DFT results

Q: What does DFT-PBE give for FeCrO3 in #155?
A: The unit cell volume (hexagonal axes, 30 atoms) is 299.3 Å³ and the volume per atom is 9.978 Å³.

Q: What does optB88-vdW give for rocksalt titanium monocarbide in #225?
A: The conventional cell volume is 81.46 Å³ and the number of formula units Z is 4.

Task: estimate the rVV10 result for beta-arsenic(III) telluride in #166.
Answer: unit cell volume (hexagonal axes, 15 atoms) 442.8 Å³ and volume per atom 29.52 Å³

Q: What does PBE+U give for Mn2Li7RbO6 in #12?
A: The volume of the conventional unit cell is 392.3 Å³, the number of atoms in the cell is 32 and the volume per atom is 12.26 Å³.

Task: estimate the DFT (r2SCAN) result for In3Al in #139.
Answer: volume of the conventional unit cell 192.2 Å³ and number of formula units Z 2

Q: What does DFT (r2SCAN) give for γ-silver sulfide iodide?
A: The conventional cell volume (hexagonal axes) is 354.3 Å³ and the number of atoms in the cell is 15.

Q: What does DFT (r2SCAN) give for Rh2Ru2Li in #160?
A: The cell volume (hexagonal axes, 15 atoms) is 203.2 Å³.

Q: What does DFT (r2SCAN) give for ordered Ti2Te2.5S0.5 in #12?
A: The unit cell volume is 470.8 Å³ and the number of atoms in the cell is 20.

Q: What does r2SCAN+rVV10 give for Sn2GeO4 in #13?
A: The conventional cell volume (Z = 4) is 420.3 Å³.

Q: What does DFT (r2SCAN) give for Zr3TiO8 in Cmmm?
A: The unit-cell volume (24 atoms) is 293.4 Å³ and the volume per atom is 12.23 Å³.

Q: What does RPBE give for TlKCl2 in #164?
A: The unit cell volume is 147.9 Å³ and the number of atoms in the cell is 4.

Q: What does r2SCAN+U give for UTlK2Cl6 in #12?
A: The unit cell volume is 698.2 Å³ and the number of atoms in the cell is 20.

Task: estimate the PET-OMat-S (machine-learned potential) result for FeCoNi in I4mm.
Answer: unit cell volume (Z = 2) 66.70 Å³

Q: What does PBE+D3(BJ) give for PdTeSe in #156?
A: The volume of the unit cell is 64.02 Å³, the number of atoms in the cell is 3 and the volume per atom is 21.34 Å³.

Q: What does DFT (r2SCAN) give for Ga3O3N in #1?
A: The cell volume is 365.1 Å³ and the number of formula units Z is 4.

Task: estimate the SCAN result for GePb7 in #215.
Answer: cell volume 303.1 Å³, number of atoms in the cell 8 and volume per atom 37.89 Å³

Task: estimate the r2SCAN+D4 result for lithium hydroxide in #129.
Answer: cell volume (6 atoms) 51.13 Å³

Q: What does r2SCAN+U+rVV10 give for FeTlLiBr4 in #82?
A: The unit cell volume (Z = 2) is 429.5 Å³ and the volume per atom is 30.68 Å³.

Task: estimate the PBE+U result for MnAuCa4O6 in #63.
Answer: volume of the conventional unit cell 683.0 Å³ and number of atoms in the cell 48

Q: What does DFT-PBEsol give for Al4GaBP6 in #156?
A: The unit-cell volume is 227.2 Å³ and the number of formula units Z is 1.

Q: What does DFT (r2SCAN) give for Ni4Cu3Si in I4/mmm?
A: The cell volume V (16 atoms) is 172.6 Å³ and the volume per atom is 10.79 Å³.

Q: What does PET-OMat-S (machine-learned potential) give for NiCoHfSi2 in #119?
A: The unit-cell volume (10 atoms) is 134.4 Å³.

Q: What does DFT-PBE give for Cu2AlInSe4 in I-4?
A: The volume of the unit cell (16 atoms) is 380.5 Å³ and the volume per atom is 23.78 Å³.

Task: estimate the DFT (r2SCAN) result for GaTa4TeSe3S4 in #160.
Answer: volume of the unit cell (hexagonal axes, 39 atoms) 860.6 Å³ and volume per atom 22.07 Å³

Q: What does DFT (r2SCAN) give for GeAs2Te2 in #11?
A: The cell volume is 279.1 Å³ and the number of formula units Z is 2.

Task: estimate the BEEF-vdW result for NbNiTe in #156.
Answer: unit cell volume (3 atoms) 55.61 Å³

Task: estimate the BEEF-vdW result for LaHf3 in Cmmm.
Answer: cell volume 199.6 Å³ and number of atoms in the cell 8

Task: estimate the rMS-RPBEl result for PtSn in Pnma.
Answer: unit-cell volume 155.0 Å³ and number of atoms in the cell 8

Task: estimate the vdW-DF3-opt2 result for BeAgAuGeO4 in I-4.
Answer: unit-cell volume (16 atoms) 192.0 Å³

Task: estimate the DFT (r2SCAN) result for MnVP in #62.
Answer: unit cell volume 143.4 Å³ and number of formula units Z 4

Task: estimate the DFT (r2SCAN) result for scandium arsenide in #194.
Answer: unit cell volume 248.8 Å³ and number of formula units Z 6

Task: estimate the DFT (r2SCAN) result for Au4CuZnGa2 in P4/mmm.
Answer: volume of the unit cell (8 atoms) 126.4 Å³